| compound | symmetry | system | theory | remark | calculated bandgap energy [eV] |
|---|---|---|---|---|---|
| TiNi6Ga | P4/mmm | - | GGA-PBEsol | - | 0.00 |
| Pt3Mn4 | R3 | under 5 GPa pressure | HSE12s | not the ground state | 0.00 |
| Rb2In2As2O7 | P-3m1 | - | HSE | - | 4.31 |
| Ta4Pd | Fmmm | - | HISS | - | 0.00 |
| B3N2P | I-4m2 | under 9 GPa pressure | HSE | - | 2.32 |
| Cu3Au-type VIr3 | - | under 6 GPa pressure | GGA-PBEsol | - | 0.00 |
| ordered Rb2Mg0.5Cd0.5Pb | C2/m | - | r²SCAN | - | 0.26 |
| BeCd2Te2Se | Cm | - | r²SCAN | - | 1.24 |